Calculated properties

r²SCAN+rVV10 gives WTe3O12 (P-1) a net moment per formula unit of 0.00 μB.

r2SCAN gives Pb2BiVO6 (P4/mmm) (remark: not the ground state) a net moment per formula unit of 1.07 μB.

PBE gives BaRu2Sb2S (P4/mmm) (remark: another spin order may be lower) a net moment per formula unit of 1.40 μB.

PBE+U predicts that Li4Mn3O6F (C2/m) has a net moment per formula unit of 0.00 μB.

r2SCAN predicts that HfMnAs (Pnma) has a net moment per formula unit of 0.00 μB.

r²SCAN+U gives CaMnO2 (Pmmn) a net moment per formula unit of 0.00 μB.

r2SCAN predicts that Ba3SrTh4O12 (R3c) has a net moment per formula unit of 0.00 μB.

r2SCAN predicts that W3IrC2 (P-6m2) has a net moment per formula unit of 0.00 μB.

r²SCAN-L gives PaCu2Ga2 (P4/nmm) a net moment per formula unit of 0.00 μB.

r2SCAN gives MgNi14Ir (Amm2) a net moment per formula unit of 9.98 μB.

r2SCAN predicts that LuCoZnGa4 (Pmm2) has a net moment per formula unit of 0.00 μB.

r²SCAN+rVV10 predicts that W2TcSn (Fm-3m) has a net moment per formula unit of 0.00 μB.

r2SCAN predicts that Lu2Y3Si3 (P63/mcm) has a net moment per formula unit of 0.00 μB.

rVV10 gives Sr2CoWS6 (Fm-3m) (remark: another spin order may be lower) a net moment per formula unit of 1.15 μB.

r²SCAN+U predicts that VOF (Pnma) (remark: the magnetic order is undecided) has a net moment per formula unit of 2.00 μB.

r2SCAN gives Be4SiC3 (P-4m2) a net moment per formula unit of 0.00 μB.